- tetragonal Ba1 O4 Ru1 [I4₁/amd]: r2SCAN meta-GGA total magnetic moment per formula unit 0.00 μB
- SnGeSeS [Pmc21]: r2SCAN+rVV10 total magnetic moment per formula unit 0.00 μB
- Sc2V2CoCu [P4/mmm]: BLYP (remark: another spin order may be lower) total magnetic moment per formula unit 0.67 μB
- monoclinic Ca2 La1 O6 Pt1 [P2₁/c]: r2SCAN meta-GGA total magnetic moment per formula unit 1.0 μB
- orthorhombic Sc5 Sn1 [Cmcm]: r2SCAN meta-GGA total magnetic moment per formula unit 2.57 μB
- monoclinic In2 S4 Zn1 [P2₁]: r2SCAN+rVV10 total magnetic moment per formula unit 0.00 μB
- rhombohedral Ba2 O6 Te1 Zr1 [R3m]: r2SCAN meta-GGA total magnetic moment per formula unit 0.00 μB
- hexagonal B4 Sc1 V1 [P6/mmm]: r2SCAN meta-GGA total magnetic moment per formula unit 0.00 μB
- GdSnAl3 [I4mm]: HSE03 (remark: another spin order may be lower) total magnetic moment per formula unit 7.32 μB
- orthorhombic Mg2 Mn1 N4 W1 [Pmn2₁]: r2SCAN meta-GGA total magnetic moment per formula unit 0.00 μB
- rhombohedral Cu1 F6 Mo1 [R3̄]: N12 (remark: another spin order may be lower) total magnetic moment per formula unit 1.00 μB
- rhombohedral Ni1 S6 V3 [R3̄]: BEEF-vdW (remark: doubtful; another spin order may be lower) total magnetic moment per formula unit 3.0 μB
- orthorhombic Cs1 Li1 O4 W1 [C222₁]: r2SCAN meta-GGA total magnetic moment per formula unit 0.00 μB
- monoclinic Ir1 O6 Sr2 Ti1 [C2/m]: r2SCAN meta-GGA total magnetic moment per formula unit 1.0 μB
- (PHI3)(PO2I2) [P1]: optB86b-vdW total magnetic moment per formula unit 0.00 μB
- trigonal Ir1 O6 Rb1 Sb1 [P312]: OFR2 (remark: another spin order may be lower) total magnetic moment per formula unit 2.71 μB